We ran DFT-r2SCAN on tetragonal Pd$_4$SrSi$_4$ [P4$_2$/nmc, #137] and found that its imaginary part of the dielectric constant due to interband transitions at 0.5 eV is 25, its imaginary part of the dielectric constant due to interband transitions at 0.75 eV is 37, its imaginary part of the dielectric constant due to interband transitions at 1 eV is 33, its imaginary part of the dielectric constant due to interband transitions at 1.25 eV is 31, its imaginary part of the dielectric constant due to interband transitions at 1.5 eV is 23 and its imaginary part of the dielectric constant due to interband transitions at 2 eV is 21.
When BiCr2TiO8 [Cmmm] is calculated with r²SCAN+U, the average Bader charge of Bi is 2.65 e, the average Bader charge of Cr is 2.02 e, the average Bader charge of Ti is 2.42 e and the average Bader charge of O is -1.14 e.
We ran r²SCAN with HSE06 band edges on a C dopant on a P site in monoclinic Ca$_4$SrP$_8$ [C2/m, #12] (site multiplicity 4, Wyckoff letter i, coordinates 0.45, 0, 0.34) and found that its zero-phonon line (ZPL) for electron capture at q = 0 is 1.16 eV, its reorganisation energy λ for electron capture by a centre of charge 0 is 0.40 eV, its average vibrational quantum for electron capture by a centre of charge 0 is 32 meV, its Huang–Rhys factor (lower bound) for electron capture in the 0 charge state is 12.4, its classical energy barrier to non-radiative electron capture by the defect in charge state 0 is 0.36 eV and its peak emission energy E$_{em}$ for electron capture at charge 0 (if radiative) is 0.76 eV.
We ran vdW-DF3-opt1 on Zr3TaIn2C2 [P3m1] and found that its ΔE$_f$ is -0.71 eV atom⁻¹.
We ran DFT-PBEsol on orthorhombic Sn$_2$CaSe$_3$ [Immm, #71] (+2.25% shear deformation between [001] and [010]) (remark: doubtful) and found that its one-third of the trace of the high-frequency dielectric tensor is 19.68 and its long-wavelength index of refraction (isotropic average) is 4.436.
When BiInTa2O8 [P-1] (at 600 K) is calculated with DFT-r2SCAN, the cubic anharmonic force as a percentage of the harmonic force at classical thermal displacements is 20, the four-phonon percentage of the total scattering rate of heat-carrying phonons is 22 and the percent of lattice heat conduction due to interband phonon tunneling is 54.
We ran r²SCAN+SOC on tetragonal Ag$_4$TiSc [P4/mmm, #123] and found that its orbital moment μ$_L$ of Ti for spins parallel to the a axis is -0.008 Bohr magnetons.
We ran DFT-HSE06 on Mg2BeP2 [P3m1] and found that its magnetization M is 0.00 μB/atom.
When tetragonal Ti$_2$Si [I4/mcm, #140] is calculated with DFT-r2SCAN, the ħω_p,a is 2.6 eV and the plasma energy along the c axis is 4.0 eV.
We ran DFT-r2SCAN on triclinic Np$_3$RhRb$_2$O$_{12}$ [P-1, #2] and found that its magnetic moment on the rhodium atom is 0.50 Bohr magnetons.
When rhombohedral Bi$_6$SbO$_{12}$ [R-3, #148] is calculated with DFT-r2SCAN, the volume-normalized absorption cross section of a small nanosphere in water (400–700 nm) is 1.6 μm²/μm³ and the volume-normalized absorption cross section of a small nanosphere in water (700–1350 nm) is 2.4 μm²/μm³.
When tetragonal Au$_3$PdSr$_2$Sb$_4$ [P-4m2, #115] is calculated with r²SCAN+rVV10, the volume-normalized absorption cross section of a small nanosphere in water (400–700 nm) is 17 μm²/μm³ and the volume-normalized absorption cross section of a small nanosphere in water (700–1350 nm) is 7.9 μm²/μm³.
We ran r²SCAN+U+rVV10 on monoclinic C$_4$H$_{14}$Br$_2$N$_2$NiO$_6$ [P2$_1$/c, #14] and found that its magnetic moment on the nickel atom is 1.73 Bohr magnetons.
We ran DFT-r2SCAN on cubic In$_{12}$Cd$_{12}$Na$_5$ [I-43m, #217] and found that its energy relative to competing phases is 20 meV/atom and its Fermi-level density of states is 0.17 per eV per atom.
We ran DFT-HSE06 on Pt2Mg3 [C2/m] and found that its density of states within about 0.4 eV of the Fermi energy is 0.319 states/eV per atom.
We ran DFT-r2SCAN on tetragonal Nb$_4$SrO$_6$ [P4/mmm, #123] and found that its pressure shift rate of the highest-frequency vibrational mode is 8.2 cm-1/GPa, its Grueneisen coefficient of the highest-lying vibrational mode is 2.35, its minimum phonon Gruneisen parameter with a low-frequency cutoff of 50 cm-1 is -0.44 and its bulk modulus is 205 GPa.
When a film of Ti(10-11) on ZnSe(110) is calculated with r²SCAN+rVV10, the minimum distance across the interface d$_{min}$ is 2.46 Å and the interface dipole barrier is 0.0282 eV.
We ran DFT-r2SCAN on tetragonal Zn$_2$Ir$_4$FeHf [P4/mmm, #123] and found that its modulus of elasticity in shear is 104 GPa, its Young's modulus of elasticity is 272 GPa, its Poisson's ratio ν is 0.31, its mass density is 16.3 g/cc, its modulus of hydrostatic compression is 239 GPa and its universal anisotropy factor A$_U$ is 0.59.
When orthorhombic MnB$_4$ [Pnnm, #58] is calculated with DFT-r2SCAN, the EFG V$_{zz}$ (Mn) is -3.43 ×10²¹ V/m², the electric field gradient asymmetry η at the manganese nucleus is 0.11, the size of the Mn NMR quadrupolar coupling C$_Q$ is 27.4 MHz and the Mn NQR frequency ν$_{NQR}$ (highest line) is 8.19 MHz.
We ran r²SCAN+U on triclinic Mn$_3$FeCr$_2$P$_6$O$_{24}$ [P1, #1] and found that its bulk modulus K is 151 GPa.
We ran r²SCAN with HSE06 band edges on a Be dopant on a B site in orthorhombic PbB$_4$O$_7$ [Pmn2$_1$, #31] (4b lattice site, (x, y, z) = (0.25, 0.82, 0.97), growth limit where this defect forms most easily) (remark: further charges may be stable) and found that its formation energy for E$_F$ in the middle of the band gap is -0.79 eV.
When orthorhombic MnSr$_3$N$_3$ [Cmcm, #63] (300 K) is calculated with DFT-r2SCAN, the intragrain lattice thermal conductivity along a for a grain size of 100 nm is 2.4 W m⁻¹ K⁻¹, the lattice thermal conductivity κ$_L$ of an individual 100 nm crystallite along the b axis is 2.5 W m⁻¹ K⁻¹ and the lattice thermal conductivity along the c axis within a single 100 nm grain is 3.2 W m⁻¹ K⁻¹.
We ran DFT-r2SCAN on the Pt$_3$Si/CdSe(000-1) interface and found that its interfacial energy σ is 0.99 J m⁻².
We ran r²SCAN+rVV10 on monoclinic SnCdAg$_2$Se$_3$S [Cm, #8] and found that its elastic tensor component C$_{11}$ is 75.4 GPa, its elastic tensor component C$_{12}$ is 35.5 GPa, its elastic tensor component C$_{13}$ is 47.5 GPa, its elastic tensor component C$_{22}$ is 76.1 GPa, its elastic tensor component C$_{23}$ is 49.0 GPa and its elastic tensor component C$_{33}$ is 65.6 GPa.